DFT results

r2SCAN predicts that trigonal La3Ga5ZrO14 [P321, #150] has a mean Bader basin volume (La) of 18.9 Å³, a mean Bader basin volume (Ga) of 8.4 Å³, a mean Bader basin volume (Zr) of 10.0 Å³ and a mean Bader basin volume (O) of 14.3 Å³.
r2SCAN predicts that tetragonal Ni14AlGe [P4/mmm, #123] has a mean Bader basin volume (Ni) of 11.1 Å³, a mean Bader basin volume (Al) of 5.0 Å³ and a mean Bader basin volume (Ge) of 12.3 Å³.
r2SCAN predicts that Ba3Mg7Zn4 [C2/m] has a mean Bader basin volume (Ba) of 30.2 Å³, a mean Bader basin volume (Mg) of 16.2 Å³ and a mean Bader basin volume (Zn) of 43.5 Å³.
r2SCAN gives ErAu4 [I4/m] a mean Bader basin volume (Er) of 13.7 Å³ and a mean Bader basin volume (Au) of 20.0 Å³.
r2SCAN gives tetragonal Ba2Pt3CuGa4 [P-4m2, #115] a mean Bader basin volume (Ba) of 24.2 Å³, a mean Bader basin volume (Pt) of 26.5 Å³, a mean Bader basin volume (Cu) of 17.0 Å³ and a mean Bader basin volume (Ga) of 16.1 Å³.
r2SCAN gives tetragonal Au5GaSn [P4/mmm, #123] a mean Bader basin volume (Au) of 20.8 Å³, a mean Bader basin volume (Ga) of 11.6 Å³ and a mean Bader basin volume (Sn) of 17.8 Å³.
r2SCAN predicts that tetragonal ZrNiAu [I4mm, #107] has a mean Bader basin volume (Zr) of 13.0 Å³, a mean Bader basin volume (Ni) of 15.0 Å³ and a mean Bader basin volume (Au) of 21.6 Å³.
r2SCAN predicts that cubic VNiRuAl [F-43m, #216] has a mean Bader basin volume (V) of 9.5 Å³, a mean Bader basin volume (Ni) of 14.2 Å³, a mean Bader basin volume (Ru) of 21.6 Å³ and a mean Bader basin volume (Al) of 5.7 Å³.
r2SCAN predicts that V3Ru2Rh [P4/mmm] has a mean Bader basin volume (V) of 9.4 Å³, a mean Bader basin volume (Ru) of 17.7 Å³ and a mean Bader basin volume (Rh) of 17.9 Å³.
r2SCAN gives Zr4SnSbN2 [P-6m2] a mean Bader basin volume (Zr) of 14.2 Å³, a mean Bader basin volume (Sn) of 28.8 Å³, a mean Bader basin volume (Sb) of 27.5 Å³ and a mean Bader basin volume (N) of 13.1 Å³.
r2SCAN gives tetragonal SrCu2GeSi [I4mm, #107] a mean Bader basin volume (Sr) of 17.4 Å³, a mean Bader basin volume (Cu) of 15.4 Å³, a mean Bader basin volume (Ge) of 21.5 Å³ and a mean Bader basin volume (Si) of 19.5 Å³.
r2SCAN gives orthorhombic Y2Rh5Ga4 [Fmmm, #69] a mean Bader basin volume (Y) of 16.3 Å³, a mean Bader basin volume (Rh) of 20.8 Å³ and a mean Bader basin volume (Ga) of 14.7 Å³.